Mn4Co2SnSi (P-4m2) was studied in PBEsol (remark: doubtful), where its unit-cell volume (8 atoms) equals 94.32 Å³. Within PBEsol, Ti2InN (R-3m, #166) is found to have a conventional cell volume (hexagonal axes, Z = 3) of 169.0 Å³. GaAlN2 (P3m1) was studied in PBEsol, where its unit cell volume equals 131.1 Å³ and its number of formula units Z equals 3. Within PBEsol, MgAgVO4 (I-4) is found to have a cell volume of 211.5 Å³ and a number of atoms in the cell of 14.